DFT results

With HISS, we obtain for Al10 Ta1 W1 in P312, No. 149 a unit cell volume of 185.2 Å³, a number of atoms in the cell of 12 and a volume per atom of 15.43 Å³.
With r²SCAN, we obtain for Cs4 Sb2 Zn1 in R-3m, No. 166 a unit cell volume (hexagonal axes, Z = 3) of 1122 Å³.
With r²SCAN, we obtain for Bi1 La1 Mo1 O6 in Pcca, No. 54 a unit cell volume (Z = 4) of 524.9 Å³ and a volume per atom of 14.58 Å³.
With PBE, we obtain for Bi2 Lu1 N3 in Immm, No. 71 a unit cell volume (Z = 2) of 191.7 Å³.
With PET-OMat-S (machine-learned potential), we obtain for Mo1 Ta1 W2 in Immm, No. 71 a unit cell volume of 132.0 Å³ and a number of formula units Z of 2.
With r²SCAN+rVV10, we obtain for C12H11HgI2N3O2 in P-1 a unit cell volume of 777.5 Å³ and a number of atoms in the cell of 62.
Calculations on Ba1 Bi1 Pt1 in P2_13, No. 198 with PBEsol yield a unit cell volume (Z = 4) of 377.6 Å³.
Calculations on lead difluoride in P4/nmm, No. 129 with PET-OMAD-S (machine-learned potential) yield a unit cell volume of 92.54 Å³ and a number of formula units Z of 2.
With PBEsol, we obtain for Ge1 Sc2 Te1 in P-3m1, No. 164 a unit cell volume of 363.6 Å³ and a number of formula units Z of 4.
Calculations on Cd1 Li1 Rb1 S2 in P3m1, No. 156 with r²SCAN yield a unit cell volume (Z = 1) of 123.3 Å³ and a volume per atom of 24.67 Å³.
Calculations on Sc3Y2N5 in R-3m with PBE yield a unit cell volume (hexagonal axes, 30 atoms) of 383.9 Å³.
With r²SCAN, we obtain for Cd1 Mg1 S2 Se1 Zn1 in C2, No. 5 a unit cell volume of 564.3 Å³ and a number of formula units Z of 4.
Calculations on Sr2PdCu in R3m with PBEsol yield a unit cell volume (hexagonal axes) of 372.8 Å³ and a number of formula units Z of 3.
With HSEsol, we obtain for Ag4 Au5 Mn1 in P2/m, No. 10 (remark: not the ground state) a unit cell volume (Z = 1) of 167.9 Å³ and a volume per atom of 16.79 Å³.
Calculations on rubidium tetrafluoroaluminate in I4/mcm, No. 140 with r²SCAN yield a unit cell volume of 328.6 Å³ and a number of atoms in the cell of 24.
Calculations on monoclinic indium germanate with PBEsol yield a unit cell volume (22 atoms) of 286.3 Å³ and a volume per atom of 13.01 Å³.
With r²SCAN+rVV10, we obtain for Ga2 O5 Sn2 in Pnma, No. 62 a unit cell volume of 477.4 Å³, a number of formula units Z of 4 and a volume per atom of 13.26 Å³.
With PBEsol, we obtain for In3 N6 Sc1 Y2 in C2, No. 5 a unit cell volume of 310.8 Å³ and a number of formula units Z of 2.
With r²SCAN+rVV10, we obtain for Hf1 O8 Ti2 Zr1 in Pmmm, No. 47 a unit cell volume (12 atoms) of 138.5 Å³.
Calculations on Hf1 N2 Ti2 Zr1 in Pm, No. 6 with r²SCAN+SOC yield a unit cell volume of 84.07 Å³ and a number of atoms in the cell of 6.
Calculations on SrPtGa in P213 with r²SCAN yield a unit cell volume of 301.1 Å³ and a number of atoms in the cell of 12.
Calculations on Ba2 Ca1 O12 Pb1 Zr4 in I4/mmm, No. 139 with LDA yield a unit cell volume of 554.0 Å³ and a number of atoms in the cell of 40.
With r²SCAN, we obtain for Pt1 Si2 Ta1 in Pmn2_1, No. 31 a unit cell volume (8 atoms) of 117.3 Å³.
Calculations on Br1 Cl1 Ge1 in Pmn2_1, No. 31 with r²SCAN+rVV10 yield a unit cell volume (Z = 2) of 175.5 Å³.